Calculated properties

BaPbW2O8 (No. 82) / r2SCAN+rVV10 / magnetic moment 0.00 μB/atom
TiRuIrSn (No. 119) / PBEsol / resistivity at 300 K 31.9 μΩ cm
MnAl2AsO8 (No. 65) / r2SCAN+U / mean phonon frequency (Mn) 325 cm-1 / mean phonon frequency (Al) 381 cm-1 / mean phonon frequency (As) 281 cm-1 / mean phonon frequency (O) 510 cm-1
MgTi5N6 (No. 12) / r2SCAN / ratio of the second-greatest to the greatest of the three principal plasma energies 0.84 / share of sunlight that a flat surface absorbs 38 % / transmittance of daylight through a film 200 nm thick 0.00 % / plasmonic quality −ε1/ε2 at 555 nm 0.28 / reflectance at 555 nm 30 % / contrast of the reflectance between polarisations at 555 nm 6 points